DFT results

[r2SCAN+rVV10] CaB2C2 (Cmce): net magnetisation = 0.00 μB per formula unit
[r2SCANh] TlBrO3 (R3m): net magnetisation = 0.00 μB per formula unit
[r2SCAN] strontium yttrium ruthenium oxide Sr2YRuO6 (C2/m) (remark: another spin order may be lower): magnetic moment per formula unit = 3.00 μB
[PBE] intermetallic LiSrAl (P-6m2): net magnetisation = 0.00 μB per formula unit
[r2SCAN] lanthanum iridium silicide LaIr6Si4 (P-6m2): total magnetic moment = 0.00 μB/formula unit
[r2SCAN] α-ZnMoO4: total spin moment = 0.00 μB/formula unit
[r2SCAN+U] lithium tungsten oxide LiWO2 (C2/c): magnetic moment = 0.00 μB per formula unit
[r2SCAN] intermetallic Cu3Ag2 (P4/nmm): net moment = 0.00 μB/formula unit
[r2SCAN+rVV10] Li2Sr5Ca10Si4S18 (R-3m): total magnetic moment = 0.00 μB per formula unit
[r2SCAN] CuMgVO4(OH) (P212121): total magnetic moment = 0.00 μB/formula unit
[PBE] Nb2VCN2 (P-3m1) (remark: another spin order may be lower): magnetic moment = 0.77 μB per formula unit
[r2SCAN] intermetallic Hf3Co2Zn3 (Cmcm): total magnetic moment = 0.00 μB/formula unit
[r2SCAN+rVV10] Ba5Bi5O13 (C2): total spin moment = 0.00 μB/formula unit
[r2SCAN+rVV10] MgSO4·4H2O (P1): total spin moment = 0.00 μB/formula unit
[HSE06] CdCl2-type NiCl2 (remark: in its own antiferromagnetic order): magnetic moment per formula unit = 0.00 μB
[r2SCAN] VO(PO4) (P4/n): net magnetic moment per f.u. = 0.00 μB
[r2SCAN+rVV10] potassium fluoride KF3 (Pnnm): net magnetic moment = 0.00 μB per formula unit
[r2SCAN+U] iron fluoride FeF4 (P42/mnm): magnetic moment = 0.00 μB/formula unit
[r2SCAN] intermetallic Sr2Rh (I4/m): total magnetic moment = 0.00 μB per formula unit
[r2SCAN+rVV10] orthorhombic AgNbO3 (Pbcm): net moment per formula unit = 0.00 μB
[r2SCAN] CsTi18Ga6C9O6 (P-31m): net magnetic moment per f.u. = 0.00 μB
[BEEF-vdW] intermetallic Cu3Co5 (Pmm2) (remark: another spin order may be lower): total magnetic moment per formula unit = 8.00 μB
[r2SCAN+U] rubidium calcium plutonium chloride RbCaPuCl6 (P-31c): net magnetic moment = 5.00 μB/formula unit
[HSE06] Na4P2S6 (C2/m): magnetic moment per formula unit = 0.00 μB